compound	space group	case	theory	computed electronic band gap [eV]
Cd3Hg2Te5	R3m	-	M08-HX	3.03
CaTiSeO6	P312	at the lattice parameters of CaGeSeO6	DD-PBE0	4.56
GdCoH6	R-3m	-	HSE06	2.59
AlSb1−xAsx (x = 0.509)	F-43m	statistically disordered mixed crystal	HSE06	1.78